compound, space group, system, theory, remark, result
monoclinic Cr₂Os₃Ir₃, "Pm, no. 6", -, DFT (r2SCAN), -, ρ × λ (worst axis) 16.1 ×10⁻¹⁶ Ω m²
rhombohedral TaW₄, "R-3m, no. 166", +2% biaxial (11-20) strain at constant perpendicular cell length, PET-OMAD-S (machine-learned potential), without LO-TO splitting, highest phonon wavenumber at q = 0 (without LO–TO splitting) 180 1/cm
monoclinic Sc₂WC₂, "C2/c, no. 15", -, DFT (r2SCAN), -, Sc 3d partial density of states at the Fermi level per eV per Sc atom 0.53; W 5d partial density of states at the Fermi level per eV per W atom 0.54; C 2p partial density of states at the Fermi level per eV per C atom 0.11
orthorhombic Ba₅In₂, "Ibam, no. 72", -, DFT (r2SCAN), "metallic, and in good metals electrons carry most of the heat", bulk-to-shear modulus ratio 1.54; longitudinal wave speed c_L 2.48 km s⁻¹; transverse sound velocity 1.46 km s⁻¹; mean acoustic wave velocity 1.62 km s⁻¹; Debye temperature θ_D 135 K; minimum lattice thermal conductivity 0.23 W/(m·K)